Nb2RuPt(111) slab in P4/mmm, sites: 2 by RPA, on RPBE's structures -> ΔE_ads of CO at the RPA level -1.70 eV